Calculated properties

According to r²SCAN with spin-orbit coupling in second variation, Mn2SnBi (space group Pnma) has an orbital moment of the most magnetic atom in r2SCAN of 0.033 μB.